At the SevenNet-0 (machine-learned potential) level, Li3Hg2In3SeS7 (P1) shows a cell volume V (16 atoms) of 395.6 Å³ and a volume per atom of 24.73 Å³.
At the AM05 level, NbPt (P2/m) shows a cell volume V (6 atoms) of 95.42 Å³.
At the HSE level, TaVGa2 (Pm) shows a cell volume V (4 atoms) of 61.44 Å³.
At the HSE level, K3AsSe2S2 (Pnma) shows a cell volume V of 990.7 Å³ and a number of atoms in the cell of 32.
At the r²SCAN+D3(BJ) level, ordered Hf0.75Ti0.25S2 (R-3m) shows a cell volume V (hexagonal axes, 36 atoms) of 791.0 Å³.
At the HSE level, Cu4HgO5 (I4/m) shows a cell volume V of 213.4 Å³ and a number of formula units Z of 2.
According to r²SCAN, LiSr3OsO6 (C2/c) has a cell volume V of 645.5 Å³ and a number of atoms in the cell of 44.
According to r²SCAN, Ni3GeSi5 (Imm2) has a cell volume V (Z = 2) of 241.4 Å³.
According to PET-OMAD-S (machine-learned potential), Sn4SSe3 (Pmmm) has a cell volume V of 205.2 Å³ and a number of formula units Z of 1.
According to HSE, lanthanum silver oxysulfide (LaAgOS) (Cmme) has a cell volume V (16 atoms) of 316.4 Å³ and a volume per atom of 19.78 Å³.
At the PET-MAD-S 1.6 (machine-learned potential) level, Cd5S2Se3 (I4/mmm) shows a cell volume V (20 atoms) of 436.9 Å³.
According to GGA-PBE, Li3TlTe3 (Pm-3m) has a cell volume V (Z = 1) of 218.7 Å³.
According to HSE, CuGaGe2P4 (I-4) has a cell volume V of 311.7 Å³ and a number of atoms in the cell of 16.
According to r²SCAN, Ti4PdHg (P4/mmm) has a cell volume V of 102.1 Å³, a number of atoms in the cell of 6 and a volume per atom of 17.02 Å³.
According to r²SCAN, ordered Mo1.5W1.5Si (R32) has a cell volume V (hexagonal axes) of 352.7 Å³, a number of atoms in the cell of 24 and a volume per atom of 14.70 Å³.
At the r²SCAN level, Ba2PtAg (Amm2) shows a cell volume V of 259.0 Å³ and a number of atoms in the cell of 8.
According to r²SCAN+rVV10, CsBaCl3 (Pnma) has a cell volume V (20 atoms) of 686.8 Å³ and a volume per atom of 34.34 Å³.
At the MEAM (force field) level, TiPt3 (I4/mmm) shows a cell volume V (Z = 2) of 122.6 Å³ and a volume per atom of 15.32 Å³.
According to r²SCAN+rVV10, K2TeCl5 (Cmcm) has a cell volume V of 1147 Å³ and a number of atoms in the cell of 32.
According to GGA-PBE, GeTi3O8 (C2) has a cell volume V (24 atoms) of 573.3 Å³.
According to r²SCAN, NaBaIrH6 (F-43m) has a cell volume V of 472.7 Å³ and a number of atoms in the cell of 36.
At the r²SCAN+rVV10 level, Ba2LaNbO6 (C2/m) shows a cell volume V (20 atoms) of 320.4 Å³.
At the r²SCAN+D3(BJ) level, indium oxide (In2O3) (P6_3/mmc) shows a cell volume V (Z = 2) of 133.2 Å³.
According to r²SCAN-L, cubic perovskite strontium ferrate(IV) has a cell volume V of 55.96 Å³ and a number of atoms in the cell of 5.